DFT results

Q: What does r2SCAN+U+rVV10 give for Mo<sub>2</sub>KO<sub>2</sub>Cl<sub>7</sub> (C2/c)?
A: The minimum Mo–O interatomic distance is 1.66 Å, the minimum Mo–Cl interatomic distance is 2.33 Å and the minimum K–O interatomic distance is 2.72 Å.